Ra2Cu2US5 (space group #12) by r2SCAN => magnetic moment per atom 0.0 μB per atom
KTl(HF2)2 (space group #97) by r2SCAN shifted to the HSE06 gap => n_o(589 nm) 1.60, refractive index at 589 nm for light polarized along c 1.59